Calculated properties

| Formula | Space group | Functional | Unit cell volume (16 atoms) [Å³] |
|---|---|---|---|
| monoclinic SrFe2TeF4 | C2 | r²SCAN+U | 281.6 |